Calculated properties

[r²SCAN] Co2 Eu1 P2 [I4/mmm]: density of states at the Fermi level = 0.63 per eV per atom
[r²SCAN+rVV10] ZrCl3 [P63/mcm]: density of states at the Fermi level = 0.15 per eV per atom
[r²SCAN+rVV10] AuInSb [P3m1]: density of states at the Fermi level = 0.50 per eV per atom
[r²SCAN] Co1 Sc2 Zr1 [Pnma]: density of states at the Fermi level = 1.02 per eV per atom
[r²SCAN] Fe2Rh6Pd [C2/m]: density of states at the Fermi level = 1.05 per eV per atom
[r²SCAN] K3 Mg2 Na1 Pb2 [Pm]: density of states at the Fermi level = 0.011 per eV per atom
[r²SCAN] Cu1 La1 Pb1 [P63/mmc]: density of states at the Fermi level = 0.16 per eV per atom
[r²SCAN] Ga1 Ni2 Pt6 [P42/mnm]: density of states at the Fermi level = 0.68 per eV per atom
[r²SCAN] Hf1 Ru1 Ti1 [Imma]: density of states at the Fermi level = 0.86 per eV per atom
[r²SCAN+rVV10] La5 S12 Zr2 [C2/m]: density of states at the Fermi level = 0.66 per eV per atom
[r²SCAN] Au1 Y6 Zn2 [Immm]: density of states at the Fermi level = 0.86 per eV per atom
[r²SCAN] Au4 In3 Sn3 [Cm]: density of states at the Fermi level = 0.32 per eV per atom